Calculated properties

| Compound | Symmetry | System | Functional | Remark | Result |
|---|---|---|---|---|---|
| La8RuRh5 | I-4 | - | r²SCAN | - | electrons per atom (filled shells, Rh 4d) 8.4; band centre from the Fermi level (filled shells, Rh 4d) -2.28 eV |
| TaSe3 (10-2) deposited on LaCuO2 (01-12) | - | - | r²SCAN+rVV10 | - | shortest distance across 3.05 Å; interface dipole 1.10 eV |
| La2IrPd(110) surface | P4/mmm, #123 | film thickness 7.6 Å | r²SCAN+SOC | doubtful: it includes the strain energy of another functional's geometry | surface energy 0.9 J/m2 |
| La4Re6O19 | I23 | - | r²SCAN+rVV10 | - | energy of formation -2.5 eV/atom |
| SrPb2As2 | R-3m, #166 | - | r²SCAN+rVV10 | - | electrons per atom (filled shells, Pb 6s) 1.8; band centre from the Fermi level (filled shells, Pb 6s) -8.50 eV; electrons per atom (filled shells, Pb 6p) 2.0; electrons per atom (filled shells, As 4s) 1.7; band centre from the Fermi level (filled shells, As 4s) -10.85 eV; electrons per atom (filled shells, As 4p) 4.1 |
| bilayer LiAuI4 | - | - | r²SCAN+rVV10 | - | work of separation 0.256 J/m²; shear stiffness 17.0 GPa/nm; gap between the layers' outermost nuclei 2.863 Å |
| Cs2PaIBr5 | I4mm, #107 | - | r²SCAN+rVV10 | - | mean Bader charge (Cs) 0.86 e; mean Bader charge (Pa) 2.26 e; mean Bader charge (I) -0.62 e; mean Bader charge (Br) -0.67 e |
| TlHg2PaCl6 | Fm-3m | - | HSE06 | - | calculated band gap 2.4 eV |